First-principles data

Calculations on the point defect V_{Sn}^× (5-fold site) in Sr2Rh4Sn3Bi (space group P-4m2) (30-atom supercell, referenced to the pure elements) with DFT-r2SCAN yield a formation energy of 3.31 eV.
With DFT-PBEsol, we obtain for the point defect V_{Si}^× (8-fold site) in SrRh4Si3 (space group P4/mmm) (32-atom supercell, referenced to the pure elements) a formation energy of 5.38 eV.
With DFT-r2SCAN, we obtain for the point defect V_{Zn}^× (14-fold site) in TaCu2Zn3 (space group P4/mmm) (24-atom supercell, referenced to the pure elements) a formation energy of 1.50 eV.
Calculations on the point defect V_{Ag}^× in YAgSi (space group P-62m) (Ag-rich limit) with DFT-r2SCAN yield a formation energy of 1.42 eV.
Calculations on the point defect V_{Ir}^× in Ba7Ir12B12 (space group R-3m) (Wyckoff site 18h, x = 0.13, y = 0.87, z = 0.14, iridium-rich growth) with DFT-r2SCAN yield a formation energy of 2.19 eV.
With r2SCAN+rVV10, we obtain for the point defect V_{Te}^× in BaCa4Te5 (space group C2/m) (Te-rich limit) a formation energy of 4.58 eV.
Calculations on the point defect In_{i}^× in InGa5P3Sb3 (space group P1) (24-atom supercell, referenced to the pure elements) with DFT-r2SCAN (remark: doubtful) yield a formation energy of 2.50 eV.
With DFT-r2SCAN, we obtain for a neutral Sc vacancy (next to 2 Al, 4 In and 6 Sc) in Sc5In2Al (space group I4/mmm) (32-atom cell, from the pure elements) a formation energy of 1.42 eV.
With DFT-HSE06, we obtain for the point defect Bi_{In}^× in Bi3InS6 (space group Cmc21) (40-atom supercell, referenced to the pure elements) (remark: doubtful: it includes the strain energy of another functional's geometry) a formation energy of 1.37 eV.
With SevenNet-l3i5 (machine-learned potential), we obtain for the point defect Pd_{P}^× in BaPdP (space group P-6m2) (24-atom supercell, referenced to the pure elements) a formation energy of 1.33 eV.
Calculations on the point defect V_{Se}^× (site 4 of 6) in BiSb5Se6Te3 (space group P1) (30-atom supercell, referenced to the pure elements) with HSE06+D3(BJ) (remark: doubtful: it includes the strain energy of another functional's geometry) yield a formation energy of 1.94 eV.
Calculations on the point defect V_{Zn}^× in MgZn4S5 (space group P3m1) (Zn-rich limit) with r2SCAN+rVV10 yield a formation energy of 4.72 eV.
Calculations on the point defect V_{As}^× (site 3 of 4) in In2PAs (space group Cm) (32-atom supercell, referenced to the pure elements) with DFT-r2SCAN yield a formation energy of 2.96 eV.
Calculations on neutral antisite Y on the Ra sublattice in Ra₂YOsO₆ (space group I4/mmm) (40-atom cell, chemical potentials of the pure elements) with GAM (remark: not the ground state; doubtful: it includes the strain energy of another functional's geometry) yield a formation energy of 0.53 eV.
With DFT-r2SCAN, we obtain for the point defect V_{Te}^× in Ag2CuTaTe4 (space group P-42m) (Te-rich limit) a formation energy of 2.85 eV.
Calculations on the point defect Vac_{Ir}^× (site 1 of 2) in VCrIr6 (space group P-6m2) (24-atom supercell, referenced to the pure elements) with MACE-MPA-0 (machine-learned potential) yield a formation energy of 2.36 eV.